DFT results

At the r2SCAN+U shifted to the HSE06 gap level, ZnFeGe2O6 (#15) shows a theoretical onset energy in excess of the band gap E_g of 2.15 eV, a direct absorption onset at α = 10 μm⁻¹ of 4.74 eV, an α_direct at λ = 589 nm of 0.11 per μm and an ideal solar cell efficiency η (thickness L = 0.5 μm, direct absorption) of 3.3 %.
According to r2SCAN+U shifted to the HSE06 gap, AcFeIrO6 (P312) has a theoretical onset energy in excess of the band gap E_g of 0.00 eV, a direct absorption onset at α = 10 μm⁻¹ of 1.86 eV, an α_direct at λ = 589 nm of 19 per μm and an ideal solar cell efficiency η (thickness L = 0.5 μm, direct absorption) of 31.5 %.
According to r2SCAN+rVV10 shifted to the HSE06 gap, WMo3Se2S6 (#156) has a theoretical onset energy in excess of the band gap E_g of 0.78 eV, a direct absorption onset at α = 10 μm⁻¹ of 2.14 eV and an ideal solar cell efficiency η (thickness L = 0.5 μm, direct absorption) of 13.5 %.
According to r2SCAN shifted to the HSE06 gap, KFePd3O8 (Cm) has a theoretical onset energy in excess of the band gap E_g of 0.01 eV, a direct absorption onset at α = 10 μm⁻¹ of 2.23 eV, an α_direct at λ = 589 nm of 8.2 per μm and an ideal solar cell efficiency η (thickness L = 0.5 μm, direct absorption) of 22.5 %.
According to r2SCAN shifted to the HSE06 gap, Sr2GaRuO6 (#12) has a theoretical onset energy in excess of the band gap E_g of 0.52 eV, a direct absorption onset at α = 10 μm⁻¹ of 2.96 eV, an α_direct at λ = 589 nm of 0.00 per μm and an ideal solar cell efficiency η (thickness L = 0.5 μm, direct absorption) of 7.3 %.
According to r2SCAN shifted to the HSE06 gap, Bi3B7O12 (#2) has a theoretical onset energy in excess of the band gap E_g of 0.38 eV, a direct absorption onset at α = 10 μm⁻¹ of 2.09 eV and an ideal solar cell efficiency η (thickness L = 0.5 μm, direct absorption) of 21.3 %.
At the r2SCAN+U shifted to the HSE06 gap level, V4O9 (C2/m) shows a theoretical onset energy in excess of the band gap E_g of 0.28 eV, a direct absorption onset at α = 10 μm⁻¹ of 3.10 eV, an α_direct at λ = 589 nm of 0.00 per μm and an ideal solar cell efficiency η (thickness L = 0.5 μm, direct absorption) of 9.2 %.
At the r2SCAN shifted to the HSE06 gap with spin–orbit coupling level, Na2BiInS4 (#10) shows a theoretical onset energy in excess of the band gap E_g of 0.51 eV, a direct absorption onset at α = 10 μm⁻¹ of 2.69 eV, an α_direct at λ = 589 nm of 0.00 per μm and an ideal solar cell efficiency η (thickness L = 0.5 μm, direct absorption) of 11.0 %.